{"compound": "BaCaTi2O6", "space_group": "R3", "method": "RPA@r2SCAN", "mixing enthalpy with respect to R-3 CaTiO3 and R-3 BaTiO3 [meV atom⁻¹]": 6.174}